| formula | symmetry | system | functional | remark | result |
|---|---|---|---|---|---|
| stannite Cu2ZnGeSe4 | I-42m | electrons | HSE06 with spin–orbit coupling | - | Seebeck coefficient at 600 K (doping 1e+18 per cm³) -336 μV/K; Seebeck coefficient at 600 K (doping 1e+19 per cm³) -181 μV/K; Seebeck coefficient at 600 K (doping 1e+20 per cm³) -108 μV/K |
| BaPt(SO4)2 | C2/m, monoclinic | mobile electrons | r2SCAN with spin–orbit coupling | - | Seebeck coefficient at 600 K (doping 1e+18 per cm³) -762 μV/K; Seebeck coefficient at 600 K (doping 1e+19 per cm³) -563 μV/K; Seebeck coefficient at 600 K (doping 1e+20 per cm³) -364 μV/K; Seebeck coefficient at 600 K (doping 1e+21 per cm³) -157 μV/K |
| c-BP | - | valence-band holes | HSE06 with spin–orbit coupling | - | Seebeck coefficient at 600 K (doping 1e+18 per cm³) 606 μV/K; Seebeck coefficient at 600 K (doping 1e+19 per cm³) 409 μV/K; Seebeck coefficient at 600 K (doping 1e+20 per cm³) 219 μV/K; Seebeck coefficient at 600 K (doping 1e+21 per cm³) 71 μV/K |
| CaCuP | P63/mmc, hexagonal | mobile electrons | HSE06 with spin–orbit coupling | - | Seebeck coefficient at 600 K (doping 1e+18 per cm³) 48 μV/K; Seebeck coefficient at 600 K (doping 1e+19 per cm³) -441 μV/K; Seebeck coefficient at 600 K (doping 1e+20 per cm³) -318 μV/K; Seebeck coefficient at 600 K (doping 1e+21 per cm³) -140 μV/K |
| rhombohedral BiAlO3 | - | valence-band holes | r2SCAN with spin–orbit coupling | - | Seebeck coefficient at 600 K (doping 1e+18 per cm³) 840 μV/K; Seebeck coefficient at 600 K (doping 1e+19 per cm³) 642 μV/K; Seebeck coefficient at 600 K (doping 1e+20 per cm³) 444 μV/K; Seebeck coefficient at 600 K (doping 1e+21 per cm³) 248 μV/K |
| K5AuP2 | P63/mmc, hexagonal | valence-band holes | r2SCAN with spin–orbit coupling | The undoped crystal's own electrons and holes change the coefficient by 10 μV/K or more up to 10¹⁸ per cm³ at 600 K and up to 10¹⁹ at 900 K, and the second set's often at heavier doping and lower temperature too. Those values, of which some even have their sign reversed, hang on the gap, and on giving electrons and holes the same relaxation time. r2SCAN usually makes a gap too narrow. HSE06 gives these bands a gap of 1.23 eV | Seebeck coefficient at 600 K (doping 1e+18 per cm³) 763 μV/K; Seebeck coefficient at 600 K (doping 1e+19 per cm³) 587 μV/K; Seebeck coefficient at 600 K (doping 1e+20 per cm³) 388 μV/K; Seebeck coefficient at 600 K (doping 1e+21 per cm³) 185 μV/K |
| CdIn2GeAs4 | I-42m | holes | HSE06 with spin–orbit coupling | - | Seebeck coefficient at 600 K (doping 1e+18 per cm³) 502 μV/K; Seebeck coefficient at 600 K (doping 1e+19 per cm³) 341 μV/K; Seebeck coefficient at 600 K (doping 1e+20 per cm³) 176 μV/K; Seebeck coefficient at 600 K (doping 1e+21 per cm³) 73 μV/K |
| Mg5ZnN4 | Pmmn, orthorhombic | mobile electrons | r2SCAN with spin–orbit coupling | - | Seebeck coefficient at 600 K (doping 1e+18 per cm³) -371 μV/K; Seebeck coefficient at 600 K (doping 1e+19 per cm³) -185 μV/K; Seebeck coefficient at 600 K (doping 1e+20 per cm³) -59 μV/K |
| KAlMo2O8 | P-3m1 | holes | HSE06 with spin–orbit coupling | - | Seebeck coefficient at 600 K (doping 1e+18 per cm³) 766 μV/K; Seebeck coefficient at 600 K (doping 1e+19 per cm³) 567 μV/K; Seebeck coefficient at 600 K (doping 1e+20 per cm³) 371 μV/K; Seebeck coefficient at 600 K (doping 1e+21 per cm³) 188 μV/K |
| Sr3ScIrO6 | R-3c | holes | HSE06 with spin–orbit coupling | The holes are so heavy that they may hop rather than move in bands, which the calculation assumes | Seebeck coefficient at 600 K (doping 1e+18 per cm³) 799 μV/K; Seebeck coefficient at 600 K (doping 1e+19 per cm³) 601 μV/K; Seebeck coefficient at 600 K (doping 1e+20 per cm³) 402 μV/K; Seebeck coefficient at 600 K (doping 1e+21 per cm³) 197 μV/K |
| Ba2Si | Pnma, orthorhombic | valence-band holes | r2SCAN with spin–orbit coupling | The undoped crystal's own electrons and holes change the coefficient by 10 μV/K or more up to 10¹⁸ per cm³ at 300 K, up to 10¹⁹ at 600 K and up to 10²⁰ at 900 K, and the second set's often at heavier doping and lower temperature too. Those values, of which some even have their sign reversed, hang on the gap, and on giving electrons and holes the same relaxation time. r2SCAN usually makes a gap too narrow. HSE06 gives these bands a gap of 0.32 eV | Seebeck coefficient at 600 K (doping 1e+19 per cm³) 169 μV/K; Seebeck coefficient at 600 K (doping 1e+20 per cm³) 182 μV/K; Seebeck coefficient at 600 K (doping 1e+21 per cm³) 99 μV/K |
| epsilon-Ag2V4O11 | - | valence-band holes | HSE06 with spin–orbit coupling | - | Seebeck coefficient at 600 K (doping 1e+18 per cm³) 743 μV/K; Seebeck coefficient at 600 K (doping 1e+19 per cm³) 545 μV/K; Seebeck coefficient at 600 K (doping 1e+20 per cm³) 347 μV/K; Seebeck coefficient at 600 K (doping 1e+21 per cm³) 151 μV/K |